First-principles data

HSE gives CaYInBr6 (P-31c) a calculated energy band gap of 3.75 eV. HSE06, corrected for spin-orbit coupling predicts that triclinic CuWO4 (P-1) has a calculated energy band gap of 3.56 eV. As measured, it has a band gap of 2.25 eV.